Crystal, Space group, Case, Theory, Result
CaSrN2, C2/m, evaluated at temperature T = 300 K, r²SCAN, κ_ph ∥ a 3.8 W m-1 K-1; b-direction phonon thermal conductivity k_ph 6.9 W m-1 K-1; lattice thermal conductivity along the c axis 4.7 W m-1 K-1
Sm2O2Te, I4/mmm, evaluated at temperature T = 300 K, r²SCAN, κ_ph ∥ a 7.9 W m-1 K-1; b-direction phonon thermal conductivity k_ph 7.9 W m-1 K-1; lattice thermal conductivity along the c axis 2.5 W m-1 K-1
ZnMo2O4, Fd-3m, at 600 K, r2SCAN+U, κ_L 12 W m-1 K-1; isotopically pure lattice thermal conductivity 13 W m-1 K-1; lattice thermal conductivity at a grain size of 100 nm 8.1 W m-1 K-1; thermal diffusivity of the lattice 3.9 mm²/s; volumetric heat capacity at constant volume 3.21 MJ/(m³ K); heat-capacity-weighted anharmonic linewidth (% of frequency) 1.4
Mn2RbCs2F7, I4/mmm, evaluated at temperature T = 300 K, r2SCAN+U, κ_L 1.6 W m-1 K-1; isotopically pure lattice thermal conductivity 1.6 W m-1 K-1; lattice thermal conductivity at a grain size of 100 nm 1.3 W m-1 K-1; thermal diffusivity of the lattice 0.74 mm²/s; volumetric heat capacity at constant volume 2.15 MJ/(m³ K); heat-capacity-weighted anharmonic linewidth (% of frequency) 5.7